Simulation summary

cubic ScRhCuAl [F$\bar{4}$3m] | r2SCAN | L* 67 | a* 17 | CIELAB b* (+ yellow, − blue) -4 | chroma C* 17
orthorhombic Ba$_6$Ag$_5$Bi [Immm] | r2SCAN | L* 69 | a* 4 | CIELAB b* (+ yellow, − blue) -7 | chroma C* 8